{"compound": "GaAlN2", "space_group": "R3m", "system": "+1% uniaxial strain along [1-100]", "method": "PET-OMAD-S+D3(BJ) (machine-learned potential)", "strain energy [meV atom⁻¹]": 0.948, "uniaxial stress (tension positive) [GPa]": 2.845}
{"compound": "rock-salt indium monotelluride", "system": "-1% (111) biaxial strain", "method": "DFT (PBEsol)", "remark": "doubtful", "strain energy [meV atom⁻¹]": 1.177}
{"compound": "aluminum antimonide", "system": "+3% (110) biaxial strain", "method": "PBE+D3", "strain energy [meV atom⁻¹]": 18.05, "average in-plane normal stress (+ tensile, − compressive) [GPa]": 3.136}
{"compound": "ScAlN2", "space_group": "P4/mmm", "system": "+2.4% axial strain in the [110] direction", "method": "PET-MAD-S 1.6 (machine-learned potential)", "strain energy [meV atom⁻¹]": 5.848, "uniaxial stress (tension positive) [GPa]": 7.474}
{"compound": "GaAl2N3", "space_group": "I4/mmm", "system": "-2.25% (100) biaxial strain, out-of-plane dimension fixed", "method": "DFT-LDA", "strain energy [meV atom⁻¹]": 19.44, "average in-plane normal stress (+ tensile, − compressive) [GPa]": -17.15}
{"compound": "zinc-blende ZnS", "space_group": "F-43m", "system": "+2.25% shear strain between [001] and [110]", "method": "Stillinger-Weber (force field)", "strain energy [meV atom⁻¹]": 0.751, "τ [GPa]": 0.548}
{"compound": "3C-SiC", "space_group": "F-43m", "system": "-3% uniaxial strain along [001], other dimensions held", "method": "PET-OMAD-S (machine-learned potential)", "strain energy [meV atom⁻¹]": 10.85, "uniaxial stress (tension positive) [GPa]": -11.27}
{"compound": "cassiterite (stannic oxide)", "system": "+1.5% (001) biaxial strain", "method": "PBE+D3(BJ)", "strain energy [meV atom⁻¹]": 4.444, "average in-plane normal stress (+ tensile, − compressive) [GPa]": 3.949}
{"compound": "Ti2AlN", "space_group": "P63/mmc", "system": "+1% (0001) biaxial strain", "method": "CHGNet 0.3.0 (machine-learned potential)", "strain energy [meV atom⁻¹]": 1.336, "average in-plane normal stress (+ tensile, − compressive) [GPa]": 1.505}
{"compound": "beta-sodium azide", "system": "+1.6% (0001) biaxial strain", "method": "r2SCAN+rVV10", "strain energy [meV atom⁻¹]": 0.954, "average in-plane normal stress (+ tensile, − compressive) [GPa]": 0.703}
{"compound": "Au", "space_group": "Fm-3m", "system": "+1% biaxial strain in the (001) plane", "method": "DFT (PBE)", "remark": "doubtful", "strain energy [meV atom⁻¹]": -0.480}
{"compound": "rock-salt InN", "space_group": "Fm-3m", "system": "+2.25% shear strain between [110] and [001]", "method": "GFN1-xTB (tight binding)", "strain energy [meV atom⁻¹]": 1.132, "τ [GPa]": 1.133}
{"compound": "Cd3HgTe4", "space_group": "Pm", "system": "+3% uniaxial strain along [010]", "method": "DFT (PBE)", "strain energy [meV atom⁻¹]": 3.447, "uniaxial stress (tension positive) [GPa]": 1.036}
{"compound": "Zr4Al3", "space_group": "P6/mmm", "system": "-2.4% (0001) biaxial strain", "method": "EAM (force field)", "remark": "doubtful: it relaxed to a cell whose proportions differ from the given one's by over 8%", "strain energy [meV atom⁻¹]": 13.08, "average in-plane normal stress (+ tensile, − compressive) [GPa]": -4.369}
{"compound": "MgZnO2", "space_group": "P3m1", "system": "+3% axial strain in the [0001] direction", "method": "DFT (PBEsol)", "strain energy [meV atom⁻¹]": 3.866, "uniaxial stress (tension positive) [GPa]": 3.828}
{"compound": "Co2Ge", "space_group": "Pnma", "system": "-1.5% uniaxial strain along [100]", "method": "PET-OMat-S (machine-learned potential)", "strain energy [meV atom⁻¹]": 1.839, "uniaxial stress (tension positive) [GPa]": -3.467}